DFT results

crystal  symmetry  system  functional  remark  result
Li2(BH4)(NH2)  R-3, #148  (02-21) surface plane, terminated by H over 2 H, from the bulk band edges  DFT (r2SCAN)  -  surface ionization potential 6.2 eV
Hg2AsBr  Pmma, #51  -  r2SCAN+rVV10  -  m_e* 0.11 m0
(111)-oriented Pd16S7 surface  I-43m, #217  terminated by Pd over 3 Pd, 3 S and 9 Pd and, on the other side, terminated by S over 3 Pd  DFT (r2SCAN)  -  averaged surface energy E_surf 1.08 J/m²; isotropic part of the mean tensile surface stress 0.5 N/m
TiNb3O6(11-20) (R-3)/BiO2(001) (C2/c) heterointerface  -  -  r2SCAN+rVV10 with HSE06 band edges  -  E_v(TiNb3O6) - E_v(BiO2) 1.57 eV; E_c(TiNb3O6) - E_c(BiO2) 0.61 eV
Nb2RuB2  P4/mnc, #128  -  DFT (PBEsol)  -  mass density 8.79 g/cm^3; decomposition energy (negative if stable) 31 meV/atom; electronic DOS g(E_F) 0.59 per eV per atom
Ta4Rh5Ir  P-1, #2  -  DFT (r2SCAN)  -  volume-normalized absorption cross section of a small nanosphere in water (400–700 nm) 9.3 μm²/μm³; volume-normalized absorption cross section of a small nanosphere in water (700–1350 nm) 3.8 μm²/μm³
PbTi2SnO6  Amm2, #38  -1.5% uniaxial strain parallel to [100]  hybrid DFT (HSE06)  doubtful  hole effective mass m_h* harmonically averaged over directions 0.647 m0
Ta11W  Cmmm, #65  -  DFT (r2SCAN)  -  avg. Bader vol. (Ta) 17.6 Å^3; avg. Bader vol. (W) 20.4 Å^3
Al6PAs5  P-4m2  at 2 GPa  DFT (r2SCAN)  -  wavenumber of the lowest-lying optical phonon at the Brillouin zone centre (negative if imaginary) 69.15 cm⁻¹; orientation-averaged phonon thermal conductivity at 300 K 60.32 W m-1 K-1; κ_L (⊥ c, 300 K) 67.92 W m-1 K-1; c-axis component of the lattice thermal conductivity tensor at 300 K 45.13 W m-1 K-1; κ_l,avg (300 K, no isotope scattering) 60.32 W m-1 K-1
NpCoBeP2  I-4m2, #119  -  DFT (r2SCAN)  -  imaginary part of the interband dielectric function at 0.5 eV 36; imaginary part of the interband dielectric function at 0.75 eV 26; imaginary part of the interband dielectric function at 1 eV 28; imaginary part of the interband dielectric function at 1.25 eV 29; imaginary part of the interband dielectric function at 1.5 eV 26; imaginary part of the interband dielectric function at 2 eV 17
AlBN2  P-4m2, #115  -1.5% (110) biaxial strain  PET-OMat-S (machine-learned potential)  -  V/N 8 Å3/atom
NaPb2IrO6  R3, #146  -  DFT (r2SCAN)  -  V/N 14 Å3/atom
ScZrMnNi3  R3m  (10-11) surface  RPBE  -  DFT-RPBE adsorption energy E_ads of H -0.807 eV; E_ads of CO (RPBE) -2.13 eV; ΔE_H* − ΔE_CO* from RPBE 1.32 eV
Sc2Pt9Ni  P4/mmm  Ti substituting for Sc, 1 in 4  DFT (PBEsol)  -  substitution energy 0.4 eV
NiIr4CuGa2  P4/mmm, #123  -  DFT (r2SCAN)  -  density of states at the Fermi level 0.46 per eV per atom
CaTlSeI  R3m, #160  -  r2SCAN+rVV10  -  mass density 5.595 g/cm^3; mean distance to the closest neighbouring atom 3.034 Å; lattice parameter a 4.319 Å; unit-cell edge length c 24.82 Å; mean distance d_avg of the 3 nearest atoms from the I site 3.190 Å